Computed values

Compound, Symmetry, Method, Plasma energy [eV], √⟨v_F²⟩ [×10⁵ m/s], Bulk resistivity × electron mean free path [×10⁻¹⁶ Ω m²], "ħω_p,min [eV]", Maximum plasma frequency [eV], Figure of merit ρλ along the optimal transport axis [×10⁻¹⁶ Ω m²]
Y3Cu2B2N3, I4/mmm, r²SCAN, 4.58, 6.27, 15.7, 2.33, 5.36, 11.7